When Na2PuF6 (P3, #143) is calculated with r²SCAN, the volume of the unit cell (9 atoms) is 111.6 Å³ and the volume per atom is 12.40 Å³.
When GeSiCSn (Pmm2, #25) is calculated with GGA-PBEsol, the volume of the conventional unit cell (4 atoms) is 73.41 Å³.
When TiCuCoAl (F-43m, #216) is calculated with PET-OMat-S (machine-learned potential), the volume of the conventional unit cell is 207.4 Å³ and the number of formula units Z is 4.
We ran r²SCAN on Ba3Sr5 (I4/mmm) and found that its conventional cell volume is 968.5 Å³ and its number of formula units Z is 2.
We ran PBE+D3(BJ) on Mo3S4SeTe (Cm, #8) and found that its unit cell volume (Z = 2) is 340.5 Å³.
When Na2BeI4 (I-42m) is calculated with r2SCAN+rVV10, the unit-cell volume is 588.6 Å³ and the number of atoms in the cell is 14.
We ran r²SCAN on CaSnCl6 (R-3, #148) and found that its volume of the conventional unit cell (hexagonal axes, 24 atoms) is 638.9 Å³.
We ran PET-MAD-S 1.6 (machine-learned potential) on Ge2SSe (Pmm2, #25) and found that its unit cell volume (4 atoms) is 87.89 Å³.
We ran GGA-PBE on VMn2P12 (C2/c, #15) and found that its volume of the unit cell is 871.2 Å³ and its number of atoms in the cell is 60.
When Rh3Ag2Sb (P-3m1, #164) is calculated with r²SCAN, the unit cell volume (Z = 1) is 94.75 Å³ and the volume per atom is 15.79 Å³.
When TaSn2 (P6_422, #181) is calculated with GGA-PBEsol, the unit cell volume is 181.8 Å³ and the number of atoms in the cell is 9.
We ran r²SCAN on hexagonal gallium(II) sulfide and found that its unit-cell volume (Z = 4) is 181.2 Å³ and its volume per atom is 22.65 Å³.
When B20 cobalt monosilicide (P2_13, #198) is calculated with rSCAN, the volume of the unit cell is 84.98 Å³, the number of formula units Z is 4 and the volume per atom is 10.62 Å³.
When Ba2MgSe2I2 (I4/mmm, #139) is calculated with GGA-PBEsol, the unit cell volume is 464.9 Å³, the number of formula units Z is 2 and the volume per atom is 33.21 Å³.
When PuNH (F-43m, #216) is calculated with r²SCAN, the unit cell volume is 151.2 Å³, the number of formula units Z is 4 and the volume per atom is 12.60 Å³.
We ran GGA-PBEsol on Sr2PdCuAs2 (P-6m2, #187) and found that its conventional cell volume (Z = 1) is 134.6 Å³.
We ran r2SCAN+rVV10 on RaTcI6 (R-3m, #166) and found that its volume of the unit cell (hexagonal axes, 24 atoms) is 956.9 Å³.
We ran r²SCAN on FrTl2NbSe2S2 (Fmm2) and found that its unit cell volume (32 atoms) is 1077 Å³ and its volume per atom is 33.65 Å³.
When zinc-blende aluminum phosphide (F-43m, #216) is calculated with PET-MAD-S 1.6 (machine-learned potential), the unit cell volume (Z = 4) is 164.2 Å³ and the volume per atom is 20.53 Å³.
When Ti6O (Cmmm) is calculated with MACE-MPA-0 (machine-learned potential), the unit cell volume (Z = 2) is 208.3 Å³ and the volume per atom is 14.88 Å³.
When LaPd5 (P6/mmm, #191) is calculated with GGA-PBEsol, the conventional cell volume (6 atoms) is 107.6 Å³.
When TiCoSi4 (Amm2, #38) is calculated with GGA-PBEsol, the cell volume V is 152.7 Å³, the number of formula units Z is 2 and the volume per atom is 12.72 Å³.
When K6NaLiSi8 (P2_13, #198) is calculated with HSE06, the cell volume V (64 atoms) is 1947 Å³.
We ran r²SCAN on FeIr3 (R-3m, #166) and found that its cell volume (hexagonal axes, Z = 3) is 166.0 Å³ and its volume per atom is 13.84 Å³.
When GaSc3N4 (C2/m) is calculated with GGA-PBEsol, the unit cell volume (16 atoms) is 172.2 Å³ and the volume per atom is 10.76 Å³.
When BaScGeF (P4/nmm) is calculated with BEEF-vdW, the volume of the conventional unit cell (Z = 2) is 208.3 Å³.
When LaCuSi (P6_3/mmc, #194) is calculated with GGA-PBEsol, the cell volume V (Z = 2) is 124.3 Å³ and the volume per atom is 20.72 Å³.
We ran GGA-PBEsol on Ni2CuSb (P4/mmm) and found that its volume of the conventional unit cell (4 atoms) is 51.73 Å³.
When HfFe4Pd (F-43m, #216) is calculated with r2SCAN+rVV10, the volume of the unit cell is 324.7 Å³, the number of atoms in the cell is 24 and the volume per atom is 13.53 Å³.
We ran r²SCAN on Y2FeC4 (Ibam, #72) and found that its unit cell volume (Z = 4) is 360.6 Å³ and its volume per atom is 12.88 Å³.
When cubic palladium diselenide is calculated with MACE-MPA-0 (machine-learned potential), the unit-cell volume (12 atoms) is 245.0 Å³.
When Nb3S5 (P1) is calculated with r2SCAN+rVV10, the unit cell volume (Z = 4) is 580.5 Å³.